PBE predicts that Sc2Al3C3N (space group P63/mmc) has a unit cell volume (18 atoms) of 211.3 Å³ and a volume per atom of 11.74 Å³. r2SCAN+SOC predicts that Ti3Ru2Cu (space group #123) has a cell volume V (6 atoms) of 86.22 Å³. r2SCAN predicts that CuAg3In2 (space group P2/m) has a unit cell volume of 107.6 Å³, a number of formula units Z of 1 and a volume per atom of 17.93 Å³. PET-MAD-S 1.6 (machine-learned potential) gives LiGa2 (space group #191) a cell volume V (Z = 1) of 50.15 Å³ and a volume per atom of 16.72 Å³. r2SCAN predicts that Sr2CoTeSe5 (space group P1) has a cell volume of 2019 Å³ and a number of atoms in the cell of 72. vdW-DF3-opt2 predicts that 4Ha-tantalum diselenide has a unit cell volume (Z = 4) of 259.9 Å³. rVV10 predicts that BaPbI (space group R-3m) has a unit cell volume (hexagonal axes) of 794.4 Å³ and a number of atoms in the cell of 18. r2SCAN+U gives KCoO2 (space group I-42d) a cell volume of 236.3 Å³ and a number of atoms in the cell of 16.